DFT results

Formula & Space group & Theory & Absorption of a small sphere in water (400 to 700 nm) [μm²/μm³] & Absorption of a small sphere in water (700 to 1350 nm) [μm²/μm³] \\
\hline
BaPdAuGaSn & P4/nmm & r2SCAN & 28 & 5.6 \\
tetragonal AgAu7Ga2Sb2 & I4/mmm, No. 139 & r2SCAN & 17 & 1.9 \\